First-principles data

DFT-HSE06 gives Sc₂V₅O₈ (Immm, #71) a total spin moment of 0.00 μB/formula unit.
DFT-r2SCAN gives NiCuAu2 (Fm-3m) a total spin moment of 0.00 μB/formula unit.
DFT-r2SCAN gives TaGa2 (Cmmm) a total spin moment of 0.00 μB/formula unit.
r²SCAN+rVV10 gives Bi₂PtO₆ (P6₃/mcm, #193) a total spin moment of 0.00 μB/formula unit.
DFT-r2SCAN gives ReAu₅Bi₃Sb₃As₆ (P-3, #147) a total spin moment of 0.00 μB/formula unit.
DFT-PBEsol gives Hf₅ScMn₂Ru₄ (I4/mmm, #139) (remark: another spin order may be lower) a total spin moment of 1.2 μB/formula unit.
DFT (LDA) gives YPtGe (Pnma) a total spin moment of 0.00 μB/formula unit.
DFT-r2SCAN predicts that Y2Co4In3 (P-3m1) (remark: another spin order may be lower) has a total spin moment of 3.71 μB/formula unit.
TASK gives PuRh₂Si₂ (I4/mmm, #139) (remark: not the ground state) a total spin moment of 5.77 μB/formula unit.
r²SCAN+rVV10 predicts that Ca₃NiP₂ (Pnma, #62) has a total spin moment of 0.00 μB/formula unit.
r²SCAN+rVV10 gives Rb₂Tl₂Al₃F₁₃ (P2₁/m, #11) a total spin moment of 0.00 μB/formula unit.
optB86b-vdW predicts that Ta₂S (P4/nmm, #129) has a total spin moment of 0.00 μB/formula unit.